We ran HSE06 with spin-orbit coupling on ScHBrF (Cmc2<sub>1</sub>) and found that its HSE06 spin splitting at the conduction band minimum is 0.000 meV, its energy gap E<sub>g</sub> from the HSE06 hybrid functional with spin–orbit interaction is 4.35 eV, its VB-edge spin splitting Δ<sub>v</sub> from HSE06 is 2 meV, its CBM Rashba splitting coefficient calculated with HSE06 is 0.01 eV Å, its difference between the minimum direct gap and the fundamental gap (HSE06+SOC) is 0.04 eV and its valence-band-edge valley splitting calculated with HSE06 is 0.000 meV.
We ran HSE06 with spin-orbit coupling on LiMoN<sub>2</sub>H<sub>3</sub> (P-6m2) and found that its HSE06 spin splitting at the conduction band minimum is 17 meV, its energy gap E<sub>g</sub> from the HSE06 hybrid functional with spin–orbit interaction is 2.28 eV, its VB-edge spin splitting Δ<sub>v</sub> from HSE06 is 177 meV, its difference between the minimum direct gap and the fundamental gap (HSE06+SOC) is 0.00 eV and its valence-band-edge valley splitting calculated with HSE06 is 177 meV.